DFT results

Ta6NbMo5 (Cmmm) | r²SCAN | hyperbolic bandwidth 0.00 eV | mean interband ε″ (800–2500 nm) 31
TlCu2S2 (I4/mmm) | r²SCAN | hyperbolic bandwidth 0.18 eV | mean interband ε″ (800–2500 nm) 3.9
AcSbS (P4/nmm) | r2SCAN+rVV10 | hyperbolic bandwidth 0.97 eV | mean interband ε″ (800–2500 nm) 6.2
BaPdP2 (Amm2) | r2SCAN+rVV10 | hyperbolic bandwidth 0.00 eV | mean interband ε″ (800–2500 nm) 7.0
La3Mg3Zn8 (Immm) | r²SCAN | hyperbolic bandwidth 0.00 eV | mean interband ε″ (800–2500 nm) 47
LaCu (Pnma) | r²SCAN | hyperbolic bandwidth 0.00 eV | mean interband ε″ (800–2500 nm) 48
Y3Mg3Pd2Zn (P-62m) | r²SCAN | hyperbolic bandwidth 0.00 eV | mean interband ε″ (800–2500 nm) 40
Ca2CuIn3 (Pmm2) | r²SCAN | hyperbolic bandwidth 0.18 eV | mean interband ε″ (800–2500 nm) 18
MgNi2Ge (Cmcm) | r²SCAN | hyperbolic bandwidth 0.00 eV | mean interband ε″ (800–2500 nm) 32
CaRhPdAl5 (Imm2) | r²SCAN | hyperbolic bandwidth 0.00 eV | mean interband ε″ (800–2500 nm) 42
BaPd2SnSb (P4/nmm) | r²SCAN | hyperbolic bandwidth 0.00 eV | mean interband ε″ (800–2500 nm) 29
LaPtCuGa5 (Imm2) | r²SCAN | hyperbolic bandwidth 0.00 eV | mean interband ε″ (800–2500 nm) 43
AuTeSe (P3m1) | r2SCAN+rVV10 | hyperbolic bandwidth 0.00 eV | mean interband ε″ (800–2500 nm) 63
Y6Rh5Zn (Immm) | r²SCAN | hyperbolic bandwidth 0.00 eV | mean interband ε″ (800–2500 nm) 34
Mg (magnesium metal) (R-3m) | r²SCAN | hyperbolic bandwidth 0.00 eV | mean interband ε″ (800–2500 nm) 70
HfZrAs (P-62m) | r²SCAN | hyperbolic bandwidth 0.00 eV | mean interband ε″ (800–2500 nm) 34